Calculated properties

According to HSE06, Ni2Ti3V(PO4)6 (P1) has a calculated band gap Eg of 1.5 eV.
At the HSE06 level, Pr2S2Te (I4/mmm) shows a calculated band gap Eg of 1.5 eV.